Calculated properties

orthorhombic PdNiGe2 [Pmc21] by SevenNet-l3i5 (machine-learned potential) -> unit-cell volume (Z = 2) 120.6 Å³, volume per atom 15.08 Å³
hexagonal SrZn5 [P6/mmm] by HSE06 -> unit-cell volume 114.4 Å³, number of formula units Z 1
rhombohedral TiMoGe [R3m] by RPBE -> volume of the conventional unit cell (hexagonal axes, 9 atoms) 153.6 Å³
hexagonal FeSe [P63mc] by PET-OMat-S (machine-learned potential) (remark: not the ground state) -> unit cell volume (Z = 2) 85.80 Å³
SnZnSSe [P4/mmm] by r2SCAN -> unit cell volume (Z = 1) 86.59 Å³
orthorhombic CaBr2 by MACE-MPA-0 (machine-learned potential) (remark: doubtful) -> unit-cell volume 208.0 Å³, number of formula units Z 2
Tl3AsSe3 [R3m] by MACE-MPA-0 (machine-learned potential) -> cell volume V (hexagonal axes) 666.4 Å³, number of formula units Z 3, volume per atom 31.73 Å³
monoclinic Mo3Al8 [C2/m] by r2SCAN+SOC -> cell volume V (Z = 2) 328.1 Å³, volume per atom 14.91 Å³
orthorhombic CaHf4N6 [Cmcm] by PBEsol -> unit cell volume 546.9 Å³, number of formula units Z 4, volume per atom 12.43 Å³
Ge4SnS4Te [R3m] by PBEsol -> volume of the conventional unit cell (hexagonal axes) 643.8 Å³, number of atoms in the cell 30, volume per atom 21.46 Å³
tetragonal WOI3 [P42/mnm] by r2SCAN+rVV10 -> cell volume V 585.6 Å³, number of atoms in the cell 20, volume per atom 29.28 Å³
cubic In4SbAs3 [P-43m] by PBE -> unit cell volume 248.3 Å³, number of formula units Z 1
tetragonal CaSnO3 [I4/mcm] by HSE06 -> cell volume 250.8 Å³, number of atoms in the cell 20, volume per atom 12.54 Å³
tetragonal La4Ni2Ru [I-42d] by r2SCAN -> volume of the conventional unit cell 705.6 Å³, number of formula units Z 4
tetragonal Pt2AuZn3 [P4/mmm] by PBEsol -> cell volume 86.66 Å³, number of atoms in the cell 6
orthorhombic Mg5ScPd3Zn3 [Imm2] by PBEsol -> unit cell volume (24 atoms) 396.0 Å³
tetragonal BaAg3In4 [P4/mmm] by r2SCAN -> conventional cell volume (Z = 1) 206.3 Å³
Ca4AuSb3 [C2/m] by r2SCAN -> unit-cell volume 519.8 Å³, number of atoms in the cell 16, volume per atom 32.49 Å³
orthorhombic TiPt [Cmcm] by PET-OMat-S (machine-learned potential) -> unit cell volume (Z = 4) 128.0 Å³
monoclinic Mg2Zn2S3Se [Pm] by PET-OMat-S (machine-learned potential) -> cell volume 180.2 Å³, number of formula units Z 1
rhombohedral TiBiRu2O6 [R3] by PBE -> unit cell volume (hexagonal axes) 363.5 Å³, number of formula units Z 3
monoclinic Mo2As3 [C2/m] by r2SCAN -> volume of the unit cell (20 atoms) 348.8 Å³
trigonal Fe2Co3Sn [P-3m1] by PBEsol -> unit cell volume (Z = 2) 146.8 Å³
Ac2Ti3O9 [P-3m1] by r2SCAN -> cell volume 180.6 Å³, number of formula units Z 1, volume per atom 12.90 Å³